Computed values

Crystal & Space group & System & Method & Result \\
\hline
Hg2Mg & I4/mmm, tetragonal & - & r2SCAN, harmonic & upper-to-lower edge frequency ratio of the lowest phonon band gap (r2SCAN, 1 if no gap) 1.12; phonon zero-point energy computed with the r2SCAN functional 16.7 meV atom⁻¹; DFT (r2SCAN) vibrational entropy at T = 298 K 153.9 J/(mol K) \\
AlSi2C4P & I-42m, tetragonal & - & r2SCAN, harmonic & upper-to-lower edge frequency ratio of the lowest phonon band gap (r2SCAN, 1 if no gap) 1.11; phonon zero-point energy computed with the r2SCAN functional 110.0 meV atom⁻¹; DFT (r2SCAN) vibrational entropy at T = 298 K 68.0 J/(mol K) \\
ordered In0.2Al0.8N & Cmc21, orthorhombic & - & r2SCAN+rVV10, harmonic & upper-to-lower edge frequency ratio of the lowest phonon band gap (r2SCAN, 1 if no gap) 1.04; phonon zero-point energy computed with the r2SCAN functional 91.3 meV atom⁻¹; DFT (r2SCAN) vibrational entropy at T = 298 K 24.6 J/(mol K) \\
BaPd2P2 & I4/mmm & element: Pd & r2SCAN, harmonic & upper-to-lower edge frequency ratio of the lowest phonon band gap (r2SCAN, 1 if no gap) 1.05; phonon zero-point energy computed with the r2SCAN functional 25.9 meV atom⁻¹; DFT (r2SCAN) vibrational entropy at T = 298 K 204.5 J/(mol K); average vibrational frequency of Pd (r2SCAN) 67 cm-1; Pd-sublattice mean force constant at the r2SCAN level 35 N/m; RMS displacement of Pd along one axis at 0 K (r2SCAN) 0.0542 Å \\
BT4 (BaTi4O9) & Pmmn, orthorhombic & - & r2SCAN, harmonic & upper-to-lower edge frequency ratio of the lowest phonon band gap (r2SCAN, 1 if no gap) 1; phonon zero-point energy computed with the r2SCAN functional 68.4 meV atom⁻¹; DFT (r2SCAN) vibrational entropy at T = 298 K 272 J/(mol K) \\
Rh4SrSi3 & P21/m, monoclinic & - & r2SCAN, harmonic & upper-to-lower edge frequency ratio of the lowest phonon band gap (r2SCAN, 1 if no gap) 1.07; phonon zero-point energy computed with the r2SCAN functional 39.4 meV atom⁻¹; DFT (r2SCAN) vibrational entropy at T = 298 K 226.4 J/(mol K) \\
tritantalum pentanitride (Ta3N5) & Cmcm, orthorhombic & - & r2SCAN, harmonic & upper-to-lower edge frequency ratio of the lowest phonon band gap (r2SCAN, 1 if no gap) 1; phonon zero-point energy computed with the r2SCAN functional 74.7 meV atom⁻¹; DFT (r2SCAN) vibrational entropy at T = 298 K 151.2 J/(mol K) \\
ordered Hf0.5Zr0.5Al3 & I4mm, tetragonal & - & r2SCAN, harmonic & upper-to-lower edge frequency ratio of the lowest phonon band gap (r2SCAN, 1 if no gap) 1; phonon zero-point energy computed with the r2SCAN functional 44.1 meV atom⁻¹; DFT (r2SCAN) vibrational entropy at T = 298 K 98.8 J/(mol K) \\
Li2Ge2As2O10 & R3, rhombohedral & - & r2SCAN, harmonic & upper-to-lower edge frequency ratio of the lowest phonon band gap (r2SCAN, 1 if no gap) 1.01; phonon zero-point energy computed with the r2SCAN functional 81.5 meV atom⁻¹; DFT (r2SCAN) vibrational entropy at T = 298 K 245 J/(mol K) \\
CaHfSb2 & R-3m & - & r2SCAN, harmonic & upper-to-lower edge frequency ratio of the lowest phonon band gap (r2SCAN, 1 if no gap) 1; phonon zero-point energy computed with the r2SCAN functional 23.0 meV atom⁻¹; DFT (r2SCAN) vibrational entropy at T = 298 K 161.2 J/(mol K) \\
Ti4GaN3 & P63/mmc, hexagonal & - & r2SCAN, harmonic & upper-to-lower edge frequency ratio of the lowest phonon band gap (r2SCAN, 1 if no gap) 1.23; phonon zero-point energy computed with the r2SCAN functional 68.6 meV atom⁻¹; DFT (r2SCAN) vibrational entropy at T = 298 K 137.6 J/(mol K) \\
Hf2Y3N5 & R-3m, rhombohedral & - & r2SCAN, harmonic & upper-to-lower edge frequency ratio of the lowest phonon band gap (r2SCAN, 1 if no gap) 1.39; phonon zero-point energy computed with the r2SCAN functional 59.3 meV atom⁻¹; DFT (r2SCAN) vibrational entropy at T = 298 K 205 J/(mol K) \\